First-principles data

KBiW2O8 [C2/c], (010) surface by r²SCAN → surface energy γ 0.51 J/m²
Ni4GeAs [Pmn21], (011) surface, no spin by r²SCAN → surface energy γ 1.13 J/m²
ZnIrF$_{6}$(10$\bar{1}$1) slab [R$\bar{3}$], half a plane of Zn termination above F by r²SCAN → surface energy γ 0.61 J/m²
SrLa$_{2}$Ga$_{6}$(10$\bar{1}$3) slab [P6/mmm] by r²SCAN → surface energy γ 0.94 J/m²
BaCuScSeS$_{2}$(0 1 1) slab [Cmcm], Cu termination above SeS by r²SCAN → surface energy γ 0.55 J/m²
Cs$_{3}$AsSe$_{4}$(0 1 1) slab [Pnma], half a plane of Se termination above Se by r2SCAN+rVV10 → surface energy γ 0.29 J/m²
ThCr2Si2-type SrPd$_{2}$Sb$_{2}$(1 0 3) slab [I4/mmm], Pd termination above Sb by r²SCAN → surface energy γ 0.53 J/m²
scheelite-type strontium tungstate(1 1 2) slab by r²SCAN → surface energy γ 0.64 J/m²
Nb$_{5}$Mo$_{4}$(0001) slab [P$\bar{3}$m1], 8.3 Å film by r²SCAN → surface energy γ 2.70 J/m²
MgZr$_{3}$Ni$_{8}$(0001) slab [R3m], no spin by r²SCAN → surface energy γ 1.98 J/m²
In$_{3}$AsS$_{2}$(0 0 1) slab [Immm], 11.9 Å film by PET-MAD-S 1.6 (machine-learned potential) → surface energy γ 0.50 J/m²
HfTaOs$_{4}$Al$_{2}$(1 0 2) slab [P4/mmm] by r²SCAN → surface energy γ 3.16 J/m²
ZnSiS$_{3}$(0 2 1) slab [C2/m] by r²SCAN → surface energy γ 0.24 J/m²
Sr$_{2}$SnO$_{4}$ (strontium orthostannate) [Cmce], (0 1 0) surface by r²SCAN → surface energy γ 0.81 J/m²
K$_{2}$PdBr$_{4}$ (potassium tetrabromopalladate) [P4/mmm], (1 1 1) surface, Br termination above K$_{2}$PdBr$_{2}$ by r2SCAN+rVV10 → surface energy γ 0.21 J/m²
NbWSi(1 1 2) slab [Pnma] by r²SCAN → surface energy γ 2.38 J/m²
CdCl2-type nickel diiodide(10$\bar{1}$10) slab, I termination above Ni by r2SCAN+U+rVV10 → surface energy γ 0.24 J/m²
Mg16Hf15TiN32 [P-4m2], (201) surface by r²SCAN → surface energy γ 1.72 J/m²
Dy3Os4Zn5Al7 [P63/mmc], (0001) surface by r²SCAN → surface energy γ 1.52 J/m²
1T-titanium(IV) sulfide(0001) slab, S termination above Ti by r2SCAN+rVV10 → surface energy γ 0.18 J/m²
Rh$_{3}$SbS$_{6}$(0001) slab [R3] by r²SCAN → surface energy γ 0.46 J/m²
CaLaCu$_{4}$(1 0 0) slab [C2/m] by r²SCAN → surface energy γ 0.80 J/m²
NaLiTlMgSbSe4 [R3m], (0001) surface by r²SCAN (remark: may be polar) → surface energy γ 0.54 J/m²
Sn16Sb(BF4)7F28 [Cm], (010) surface by r2SCAN+rVV10 (remark: perhaps lowered by a distortion) → surface energy γ 0.43 J/m²